Formula & Symmetry & Theory & Result \\
\hline
Ba$_2$CuAsP & Pmmn, orthorhombic & r2SCAN+rVV10 & interband part of Im ε(ω) at a photon energy of 0.5 eV 9.7; interband part of Im ε(ω) at a photon energy of 0.75 eV 8.9; interband part of Im ε(ω) at a photon energy of 1 eV 4.0; interband part of Im ε(ω) at a photon energy of 1.25 eV 2.0; interband part of Im ε(ω) at a photon energy of 1.5 eV 8.2; interband part of Im ε(ω) at a photon energy of 2 eV 6.0 \\
Sr$_3$YPt$_8$ & R3m, rhombohedral & r²SCAN & interband part of Im ε(ω) at a photon energy of 0.5 eV 34; interband part of Im ε(ω) at a photon energy of 0.75 eV 26; interband part of Im ε(ω) at a photon energy of 1 eV 26; interband part of Im ε(ω) at a photon energy of 1.25 eV 25; interband part of Im ε(ω) at a photon energy of 1.5 eV 33; interband part of Im ε(ω) at a photon energy of 2 eV 21 \\
Ti2MoGe & P4/mmm & r²SCAN & interband part of Im ε(ω) at a photon energy of 0.5 eV 43; interband part of Im ε(ω) at a photon energy of 0.75 eV 32; interband part of Im ε(ω) at a photon energy of 1 eV 34; interband part of Im ε(ω) at a photon energy of 1.25 eV 35; interband part of Im ε(ω) at a photon energy of 1.5 eV 27; interband part of Im ε(ω) at a photon energy of 2 eV 29 \\
V$_6$CoPt & Pm-3, cubic & r²SCAN & interband part of Im ε(ω) at a photon energy of 0.5 eV 99; interband part of Im ε(ω) at a photon energy of 0.75 eV 81; interband part of Im ε(ω) at a photon energy of 1 eV 60; interband part of Im ε(ω) at a photon energy of 1.25 eV 62; interband part of Im ε(ω) at a photon energy of 1.5 eV 57; interband part of Im ε(ω) at a photon energy of 2 eV 41 \\
BaSn$_2$ & P6$_3$/mmc, hexagonal & r²SCAN & interband part of Im ε(ω) at a photon energy of 3 eV 18; interband part of Im ε(ω) at a photon energy of 5 eV 6.4 \\
Rh2Ga2Ge & P-3m1 & r²SCAN & interband part of Im ε(ω) at a photon energy of 3 eV 13; interband part of Im ε(ω) at a photon energy of 5 eV 9.8 \\
NbNi$_4$In & Cmcm, orthorhombic & r²SCAN & interband part of Im ε(ω) at a photon energy of 0.5 eV 30; interband part of Im ε(ω) at a photon energy of 0.75 eV 45; interband part of Im ε(ω) at a photon energy of 1 eV 44; interband part of Im ε(ω) at a photon energy of 1.25 eV 42; interband part of Im ε(ω) at a photon energy of 1.5 eV 39; interband part of Im ε(ω) at a photon energy of 2 eV 34 \\
Hf3NiPd2GaAl2 & Amm2 & r²SCAN & interband part of Im ε(ω) at a photon energy of 0.5 eV 8.4; interband part of Im ε(ω) at a photon energy of 0.75 eV 27; interband part of Im ε(ω) at a photon energy of 1 eV 35; interband part of Im ε(ω) at a photon energy of 1.25 eV 34; interband part of Im ε(ω) at a photon energy of 1.5 eV 30; interband part of Im ε(ω) at a photon energy of 2 eV 25 \\
ordered BaIn$_{0.5}$Al$_{0.5}$ & Amm2, orthorhombic & r²SCAN & interband part of Im ε(ω) at a photon energy of 0.5 eV 40; interband part of Im ε(ω) at a photon energy of 0.75 eV 33; interband part of Im ε(ω) at a photon energy of 1 eV 19; interband part of Im ε(ω) at a photon energy of 1.25 eV 17; interband part of Im ε(ω) at a photon energy of 1.5 eV 20; interband part of Im ε(ω) at a photon energy of 2 eV 12 \\
Au$_5$Ge$_2$Bi$_2$ & C2/m, monoclinic & r²SCAN & interband part of Im ε(ω) at a photon energy of 0.5 eV 59; interband part of Im ε(ω) at a photon energy of 0.75 eV 57; interband part of Im ε(ω) at a photon energy of 1 eV 50; interband part of Im ε(ω) at a photon energy of 1.25 eV 39; interband part of Im ε(ω) at a photon energy of 1.5 eV 34; interband part of Im ε(ω) at a photon energy of 2 eV 25 \\
SrPtN & P4/mmm & r²SCAN & interband part of Im ε(ω) at a photon energy of 3 eV 4.4; interband part of Im ε(ω) at a photon energy of 5 eV 4.3 \\
Cu$_2$SnSeS$_2$ & Cmc2$_1$, orthorhombic & r²SCAN & interband part of Im ε(ω) at a photon energy of 3 eV 6.5; interband part of Im ε(ω) at a photon energy of 5 eV 8.0 \\
Sc3MgRh4 & R-3m & r²SCAN & interband part of Im ε(ω) at a photon energy of 3 eV 8.4; interband part of Im ε(ω) at a photon energy of 5 eV 13 \\
La2Cu2Au3 & Cmcm & r²SCAN & interband part of Im ε(ω) at a photon energy of 3 eV 9.5; interband part of Im ε(ω) at a photon energy of 5 eV 6.8 \\
La$_2$Au$_5$Si$_3$ & Ibam, orthorhombic & r²SCAN & interband part of Im ε(ω) at a photon energy of 0.5 eV 88; interband part of Im ε(ω) at a photon energy of 0.75 eV 45; interband part of Im ε(ω) at a photon energy of 1 eV 30; interband part of Im ε(ω) at a photon energy of 1.25 eV 20; interband part of Im ε(ω) at a photon energy of 1.5 eV 17; interband part of Im ε(ω) at a photon energy of 2 eV 15 \\
ScRhIrZn & F-43m, cubic & r²SCAN & interband part of Im ε(ω) at a photon energy of 3 eV 12; interband part of Im ε(ω) at a photon energy of 5 eV 15 \\
Ca$_5$Pd$_2$Au & I4/mcm, tetragonal & r²SCAN & interband part of Im ε(ω) at a photon energy of 3 eV 4.6; interband part of Im ε(ω) at a photon energy of 5 eV 3.7 \\
La$_2$Pd$_3$PtGa$_4$ & P-4m2, tetragonal & r²SCAN & interband part of Im ε(ω) at a photon energy of 3 eV 6.6; interband part of Im ε(ω) at a photon energy of 5 eV 6.7 \\
Pd5AlSb & P4/mmm & r²SCAN & interband part of Im ε(ω) at a photon energy of 3 eV 10; interband part of Im ε(ω) at a photon energy of 5 eV 5.4 \\
CaNi$_5$Si$_3$ & Cmcm, orthorhombic & r²SCAN & interband part of Im ε(ω) at a photon energy of 0.5 eV 69; interband part of Im ε(ω) at a photon energy of 0.75 eV 45; interband part of Im ε(ω) at a photon energy of 1 eV 34; interband part of Im ε(ω) at a photon energy of 1.25 eV 37; interband part of Im ε(ω) at a photon energy of 1.5 eV 25; interband part of Im ε(ω) at a photon energy of 2 eV 18 \\
LaAl4 & I4/mmm & r²SCAN & interband part of Im ε(ω) at a photon energy of 0.5 eV 44; interband part of Im ε(ω) at a photon energy of 0.75 eV 51; interband part of Im ε(ω) at a photon energy of 1 eV 52; interband part of Im ε(ω) at a photon energy of 1.25 eV 37; interband part of Im ε(ω) at a photon energy of 1.5 eV 30; interband part of Im ε(ω) at a photon energy of 2 eV 25 \\
Cu$_2$ZrTe$_2$Se & C2/m, monoclinic & r²SCAN & interband part of Im ε(ω) at a photon energy of 3 eV 9.3; interband part of Im ε(ω) at a photon energy of 5 eV 8.0 \\
Li2Ba2Cd & Immm & r²SCAN & interband part of Im ε(ω) at a photon energy of 3 eV 4.9; interband part of Im ε(ω) at a photon energy of 5 eV 1.7 \\
Ta$_3$Nb$_2$Pt & P4/mmm, tetragonal & r²SCAN & interband part of Im ε(ω) at a photon energy of 3 eV 14; interband part of Im ε(ω) at a photon energy of 5 eV 16 \\
Y$_3$Ni$_2$PdIn$_3$ & P-62m, hexagonal & r²SCAN & interband part of Im ε(ω) at a photon energy of 3 eV 13; interband part of Im ε(ω) at a photon energy of 5 eV 6.2 \\
Sc$_3$AsSe$_2$ & C2/m, monoclinic & r²SCAN & interband part of Im ε(ω) at a photon energy of 3 eV 6.4; interband part of Im ε(ω) at a photon energy of 5 eV 9.2 \\
BaCu2As2 & P4/nmm & r²SCAN & interband part of Im ε(ω) at a photon energy of 3 eV 14; interband part of Im ε(ω) at a photon energy of 5 eV 8.1 \\
Sr$_2$Ag$_3$AlGe$_4$ & P-4m2, tetragonal & r²SCAN & interband part of Im ε(ω) at a photon energy of 3 eV 15; interband part of Im ε(ω) at a photon energy of 5 eV 6.7 \\
ZrNiP$_2$ & P4/nmm, tetragonal & r²SCAN & interband part of Im ε(ω) at a photon energy of 3 eV 17; interband part of Im ε(ω) at a photon energy of 5 eV 9.9 \\
CoCuSb & P4/nmm & r²SCAN & interband part of Im ε(ω) at a photon energy of 3 eV 14; interband part of Im ε(ω) at a photon energy of 5 eV 11 \\
Ni2ZnGe & P4/mmm & r²SCAN & interband part of Im ε(ω) at a photon energy of 0.5 eV 26; interband part of Im ε(ω) at a photon energy of 0.75 eV 15; interband part of Im ε(ω) at a photon energy of 1 eV 9.1; interband part of Im ε(ω) at a photon energy of 1.25 eV 11; interband part of Im ε(ω) at a photon energy of 1.5 eV 16; interband part of Im ε(ω) at a photon energy of 2 eV 10 \\
Ta4Rh5Ga & Pmmm & r²SCAN & interband part of Im ε(ω) at a photon energy of 3 eV 18; interband part of Im ε(ω) at a photon energy of 5 eV 13 \\